First-principles data

the study of adsorption in HSE06+D4 (starting from r2SCAN's structures) gives the (041) surface of Mg2Pd5Sn (Pbam) a HSE06-D4 adsorption energy of CH₃ of 0.50 eV.